Calculated properties

compound & symmetry & functional & result \\
\hline
HfMgNiZn & F-43m & PET-OMat-S (machine-learned potential) & unit cell volume 256.2 Å³; number of formula units Z 4 \\
BaGa$_{6}$SrTe$_{8}$ & R-3m & r2SCAN+rVV10 & unit cell volume (hexagonal axes, 48 atoms) 1690 Å³ \\